DFT results

r2SCAN meta-GGA gives cubic MgPt2 (Fd-3m) a unit cell volume of 412.3 Å³ and a number of formula units Z of 8.